Calculated properties

ZrTi2N3 (Immm); PET-OMat-S (machine-learned potential); unit cell volume (Z = 2) 126.6 Å³